DFT results

| Formula | Symmetry | Functional | Result |
|---|---|---|---|
| SnSr4Te5 | I4/mmm, No. 139 | r²SCAN | cell volume (20 atoms) 735.1 Å³ |
| NbTa3As4S4 | Pm, No. 6 | r²SCAN+rVV10 | cell volume 213.2 Å³; number of atoms in the cell 12 |
| NaBiSe2 | I41/amd | r²SCAN+rVV10 | cell volume (16 atoms) 414.6 Å³ |
| MoTi | Pm-3m, No. 221 | EAM (force field) | cell volume 32.75 Å³; number of atoms in the cell 2 |
| Sr3SnH2 | Cmcm | GGA-PBEsol | cell volume 626.3 Å³; number of formula units Z 4 |
| rhombohedral GeSe | R3m | optB88-vdW | cell volume (hexagonal axes, 6 atoms) 143.1 Å³ |
| NaErCdF6 | P3 | r²SCAN | cell volume (Z = 1) 105.8 Å³ |
| MnFe3As4 | P21/m | r²SCAN | cell volume (16 atoms) 235.2 Å³; volume per atom 14.70 Å³ |
| NbTaN2 | Cm, No. 8 | r²SCAN | cell volume (16 atoms) 209.1 Å³; volume per atom 13.07 Å³ |
| In2SnGeO6 | R3, No. 146 | GGA-PBEsol | cell volume (hexagonal axes) 384.5 Å³; number of atoms in the cell 30 |
| Si4C3Sn | R3m, No. 160 | r²SCAN | cell volume (hexagonal axes) 331.9 Å³; number of formula units Z 3 |
| GaInSe2 | P-6m2, No. 187 | PET-OMat-S+D3(BJ) (machine-learned potential) | cell volume 215.6 Å³; number of formula units Z 2 |